DFT results

crystal & space group & case & theory & result \\
\hline
C$_{14}$H$_{18}$Fe & P-1, triclinic & - & r²SCAN+rVV10 & nearest neighbours (C–H) 1.09 Å; nearest neighbours (C–C) 1.44 Å; nearest neighbours (Fe–C) 2.02 Å \\
8H-CdI2 & P3m1 & - & r²SCAN + spin-orbit coupling & valence spin splitting 0.00 meV; conduction spin splitting 4 meV; conduction spin splitting coefficient α 0.07 eV Å \\
Rh$_{6}$ScSiAs$_{3}$ & P-6m2, hexagonal & - & DFT (r2SCAN) & volume 14.9 Å³ per atom \\
Ta8VGa2 & C2/m & - & DFT (r2SCAN) & field gradient Vzz (V) 5.15 ×10²¹ V/m²; field gradient's asymmetry (V) 0.32; quadrupole coupling size (V) 6.48 MHz; highest NQR line (V) 1.37 MHz; field gradient Vzz (Ga) 1.00 ×10²¹ V/m²; field gradient's asymmetry (Ga) 0.60 \\
Cs$_{4}$Sb$_{2}$O$_{5}$ & Cm, monoclinic & - & r²SCAN+rVV10 & energy above hull 11 meV/atom; cohesive energy 3.78 eV/atom; density 4.90 g/cm³; formation energy with spin-orbit coupling -1.692 eV/atom \\
Zn$_{3}$Pt$_{12}$W & P4/mmm, tetragonal & - & DFT (r2SCAN) & resistivity times mean free path along worst axis 24.1 ×10⁻¹⁶ Ω m² \\
AgTi$_{2}$C & P6$_{3}$/mmc, hexagonal & - & DFT (r2SCAN) & field gradient Vzz (C) 0.17 ×10²¹ V/m²; field gradient's asymmetry (C) 0.00 \\
UBaNaCl$_{6}$ & P-31c, trigonal & - & r²SCAN+U & magnetisation 0.12 T \\
Os$_{4}$CeP$_{12}$ & Im-3, cubic & - & r²SCAN, corrected for spin-orbit coupling & formation energy -0.71 eV per atom \\
Bi$_{2}$Hg & P-3m1, trigonal & - & r²SCAN+rVV10 & nearest neighbours (Bi–Bi) 3.10 Å; nearest neighbours (Hg–Bi) 3.22 Å \\
Cu$_{3}$PdLa$_{2}$ & Pmm2, orthorhombic & - & SCAN+rVV10 & density of states within about 0.2 eV of the Fermi level 0.642 states/eV per atom \\
La4N2Se2S & C2/m & - & DFT (r2SCAN) & bulk modulus 57 GPa \\
NiLa$_{2}$SiN & P2$_{1}$/m, monoclinic & - & DFT (r2SCAN) & volume 20.6 Å³ per atom \\
CoNiSe$_{4}$ & P2/m, monoclinic & - & r²SCAN+rVV10 & theoretical band gap 0.00 eV \\
Rh4Co6NiRu & P-1 & - & hybrid DFT (HSE06) & density of states within about 0.4 eV of the Fermi level 0.416 states/eV per atom; spin polarisation near the Fermi level -35.59 %; largest spin moment on one atom 2.261 μB \\
NpNa$_{5}$O$_{6}$ & C2/m, monoclinic & +2.25% (100) biaxial strain & DFT (r2SCAN) & static dielectric constant 13.8 \\